At the r2SCAN level, ordered Ta0.5Nb0.5W2Mo (P-4m2) shows an E_above_hull of 6 meV per atom, a crystal binding energy relative to isolated atoms of 7.29 eV/atom, a density of states at the Fermi level of 0.42 per eV per atom, a bare Sommerfeld coefficient of 4.00 mJ/(mol K²), a ρ of 15.35 g/cm3 and a ΔHf (incl. SOC) of -0.094 eV/atom.
At the r2SCAN level, La2MgAg4Al3 (P-4m2) shows an E_above_hull of 42 meV per atom, a crystal binding energy relative to isolated atoms of 3.52 eV/atom, a density of states at the Fermi level of 0.65 per eV per atom, a bare Sommerfeld coefficient of 15.3 mJ/(mol K²) and a ρ of 6.16 g/cm3.
According to r2SCAN, Ca2 O7 Ru2 (Ima2) has a S_vib at 50 K of 13 J/(mol K), a S_vib at 100 K of 52 J/(mol K), a S_vib at 200 K of 141 J/(mol K), a S_vib at 298 K of 218 J/(mol K), a S_vib at 600 K of 384 J/(mol K) and a S_vib at 1000 K of 518 J/(mol K).
According to r2SCAN, Rh6 Ti1 W1 (P4/mmm) has an E_above_hull of 0.0 meV per atom, a crystal binding energy relative to isolated atoms of 6.16 eV/atom, a density of states at the Fermi level of 0.47 per eV per atom, a bare Sommerfeld coefficient of 8.88 mJ/(mol K²), a ρ of 12.6 g/cm3 and a ΔHf (incl. SOC) of -0.494 eV/atom.